Computed values

When tetragonal ordered In0.75Ga0.25Sb [I-42m] is calculated with WC (remark: without LO-TO splitting), the highest Γ-point phonon frequency is 208 cm^-1.
When tetragonal Ga6LaZn [P4/mmm] is calculated with PET-MAD-S 1.6 (machine-learned potential) (remark: without LO-TO splitting), the highest Γ-point phonon frequency is 238 cm^-1.
When orthorhombic AgBaLaTe3 [Cmcm] is calculated with r²SCAN+rVV10 (remark: without LO-TO splitting), the highest Γ-point phonon frequency is 144 cm^-1.
We ran DFT-r2SCAN on tetragonal Ba5Ho8O21Zn4 [I4/m] (remark: without LO-TO splitting) and found that its highest Γ-point phonon frequency is 605 cm^-1.
When Ta4AlGe [I422] is calculated with PET-OMAD-S (machine-learned potential) (remark: without LO-TO splitting), the highest Γ-point phonon frequency is 416 cm^-1.
When tetragonal Al5CaRh [P4/mmm] is calculated with SevenNet-l3i5 (machine-learned potential) (remark: without LO-TO splitting), the highest Γ-point phonon frequency is 295 cm^-1.
We ran MACE-MPA-0 (machine-learned potential) on orthorhombic AgCoIn2Ni2 [Amm2] (remark: without LO-TO splitting) and found that its highest Γ-point phonon frequency is 223 cm^-1.
When tetragonal CdGeLi2Te4 [I-42m] is calculated with DFT-PBEsol (remark: without LO-TO splitting), the highest Γ-point phonon frequency is 359 cm^-1.
We ran DFT (LDA) on IrAg7 [Fm-3m] (+3% biaxial strain in the (001) plane) (remark: without LO-TO splitting) and found that its highest Γ-point phonon frequency is 221 cm^-1.
We ran r²SCAN+U on (NH4)2NaFeF6 [Fm-3m] (remark: has imaginary modes; without LO-TO splitting) and found that its highest Γ-point phonon frequency is 3494 cm^-1.
We ran r²SCAN+D3(BJ) on NbMo3S4Se2Te2 [P3m1] (remark: without LO-TO splitting) and found that its highest Γ-point phonon frequency is 443 cm^-1.
When hexagonal S2Ti [P63/mmc] is calculated with r²SCAN+rVV10 (remark: has imaginary modes; without LO-TO splitting), the highest Γ-point phonon frequency is 404 cm^-1.